DFT results

[OFR2] BaRuN3 in Pmc21: volume of the conventional unit cell = 175.4 Å³, number of atoms in the cell = 10
[vdW-DF3-opt2] monoclinic MgIn2O4 (magnesium indium oxide) in P2_1/m, no. 11: cell volume V (14 atoms) = 188.9 Å³
[HSE] orthorhombic Al4SiO4 in Cmc2_1, no. 36: unit cell volume (Z = 4) = 558.6 Å³, volume per atom = 15.52 Å³
[GGA-PBEsol] Ti3Al2N5 in C2/m: volume of the unit cell (20 atoms) = 178.8 Å³
[vdW-DF] hexagonal AuNaF2 in P6_3/mmc, no. 194: unit cell volume (8 atoms) = 118.4 Å³
[vdW-DF] t-selenium: cell volume (3 atoms) = 89.01 Å³
[GFN1-xTB (tight binding)] AlB3P4 in Pmm2: volume of the conventional unit cell (8 atoms) = 150.4 Å³
[GGA-PBEsol] cubic PdTiBa2O6 in Fm-3m, no. 225: volume of the unit cell (40 atoms) = 502.3 Å³
[r²SCAN] tetragonal V5B2Sb in I4/mcm, no. 140: cell volume = 393.6 Å³, number of atoms in the cell = 32, volume per atom = 12.30 Å³
[GGA-PBEsol] monoclinic Ru4HfSrSi4 in C2/m, no. 12: unit cell volume = 323.0 Å³, number of formula units Z = 2
[r²SCAN] Mn5Fe2 in C2/c: volume of the conventional unit cell = 372.7 Å³, number of formula units Z = 4
[r2SCAN+U] trigonal AmFe2Ra3O9 in P-3m1, no. 164: cell volume V (15 atoms) = 216.2 Å³, volume per atom = 14.41 Å³